{"formula": "CoIn8Tm2", "sg": "P4/mmm", "xc": "PBEsol, at 300 K with vibrations", "volume at 300 K with vibrations by PBEsol [Å³ per atom]": 22.23}